We ran r²SCAN on In5BN6 [P3m1] and found that its cell volume V is 170.0 Å³ and its number of atoms in the cell is 12.
When Ag2TiZn [Fm-3m] is calculated with PBE, the cell volume V (Z = 4) is 265.3 Å³ and the volume per atom is 16.58 Å³.
We ran vdW-DF3-opt2 on InSe [P21/c] and found that its cell volume V is 211.7 Å³ and its number of formula units Z is 4.
We ran PBEsol on GaK3Cl6 [Fm-3m] and found that its cell volume V is 1143 Å³ and its number of formula units Z is 4.
We ran PBEsol on GaInNSb [Pmm2] and found that its cell volume V (Z = 1) is 83.41 Å³ and its volume per atom is 20.85 Å³.
We ran PET-OMat-S (machine-learned potential) on MoHf2Si2 [C2/m] and found that its cell volume V is 342.6 Å³ and its number of formula units Z is 4.
When filled skutterudite Fe4LaSb12 is calculated with vdW-DF2, the cell volume V is 870.1 Å³ and the number of atoms in the cell is 34.
When SnAg2CaS4 [I-42m] is calculated with MACE-MPA-0+D3(BJ) (machine-learned potential) (remark: doubtful: it relaxed to a cell whose proportions differ from the given one's by over 8%), the cell volume V is 395.9 Å³ and the number of formula units Z is 2.
We ran r²SCAN+rVV10 on YScC [P3m1] and found that its cell volume V is 61.29 Å³ and its number of atoms in the cell is 3.
When Ta5PbC3Ge3 [P3m1] is calculated with PBEsol, the cell volume V is 212.5 Å³ and the number of atoms in the cell is 12.
When Al6IrSi2 [P-62m] is calculated with PBEsol, the cell volume V is 142.8 Å³ and the number of atoms in the cell is 9.
We ran PBE on VSrKO4 [Pnma] and found that its cell volume V is 450.7 Å³ and its number of formula units Z is 4.
We ran r²SCAN on TlCuZrSe3 [Cmcm] and found that its cell volume V (24 atoms) is 579.1 Å³.
When Sn2CaCl6 [P3] is calculated with optB86b-vdW, the cell volume V (9 atoms) is 238.0 Å³.
We ran MACE-MPA-0+D3(BJ) (machine-learned potential) on Kr [Fm-3m] and found that its cell volume V is 195.6 Å³ and its number of atoms in the cell is 4.
When NiLaGe2 [Pnma] is calculated with PET-OMat-S (machine-learned potential), the cell volume V (16 atoms) is 315.9 Å³.